DFT results

Calculations on Zn$_2$NiHf [Cmcm] with DFT-r2SCAN yield an energy above the ground-state hull of 64 meV/atom, a cohesive energy of the solid of 3.78 eV atom⁻¹, a DOS at E$_F$ of 0.40 per eV per atom, a γ$_{band}$ of 3.76 mJ/(mol K²), a ρ$_{calc}$ of 10.2 g/cm3 and an E$_{form}$ (SOC) of -0.296 eV atom⁻¹.